Within r²SCAN, trigonal O6 Pt1 Sr1 W1 in P312 (at 300 K) is found to have a third-order force as a percentage of the second-order force for classical thermal displacements of 16, a 4ph percentage of the scattering rate of heat-carrying modes of 4 and a coherences' conductivity κ_C as a percentage of total lattice thermal conductivity of 4. Within r2SCAN+rVV10, AlSiAsS in P3m1 (at 600 K) is found to have a third-order force as a percentage of the second-order force for classical thermal displacements of 22, a 4ph percentage of the scattering rate of heat-carrying modes of 14 and a coherences' conductivity κ_C as a percentage of total lattice thermal conductivity of 0.00.